First-principles data

| compound | space group | theory | crystallographic density Dx [g/cm³] | mean nearest-neighbour (NN) spacing [Å] | lattice parameter along the a axis [Å] | c lattice constant [Å] | average distance from Ga to its 8 nearest neighbors [Å] |
|---|---|---|---|---|---|---|---|
| Ag2GaO4 | I41/a, No. 88 | DFT (r2SCAN) | 7.207 | 1.973 | 5.512 | 10.60 | 2.309 |